Computed values

Formula & Space group & System & Theory & Remark & Result \\
\hline
La4Rh & I41/amd & - & r²SCAN & - & field gradient Vzz (La) 7.58 ×10²¹ V/m²; field gradient's asymmetry (La) 0.45; quadrupole coupling size (La) 37.8 MHz; highest NQR line (La) 7.92 MHz; field gradient Vzz (Rh) -23.8 ×10²¹ V/m²; field gradient's asymmetry (Rh) 0.00 \\
NiAl4Ga & P4/mmm & - & LDA & - & formation energy -0.28 eV per atom \\
CaPdRuSi2 & F222 & - & rMS-RPBEl & - & volume 17.0 Å³ per atom \\
HfCrNb2C4 & C2/m & spins alternating (110) planes & r²SCAN & doubtful: it includes the strain energy of another functional's geometry & energy relative to the ferromagnetic start 76.30 meV per Cr atom \\